## P2PmS7Tl2 in C2/m, monoclinic
r2SCAN+rVV10 shifted to the HSE06 gap results
index of refraction at 589 nm along a principal axis tilted 17° from a: 2.46
RI at 589 nm (along b): 2.58
refractive index at 36° from [001] at a wavelength of 589 nm: 2.60

## Rb3Sm2TmTe6 in C2/m
r2SCAN+rVV10 shifted to the HSE06 gap results
refractive index n for 589 nm light polarised normal to (001): 2.58
RI at 589 nm (along b): 2.87
n (E ∥ a, λ = 589 nm): 2.87